Computed values

DFT-r2SCAN gives Cu2ZnSiTeS3 (Cm) a centroid of the Cu-projected phonon DOS of 118 cm^-1, a centroid of the Zn-projected phonon DOS of 136 cm^-1, a centroid of the Si-projected phonon DOS of 357 cm^-1, a centroid of the Te-projected phonon DOS of 129 cm^-1 and a centroid of the S-projected phonon DOS of 272 cm^-1.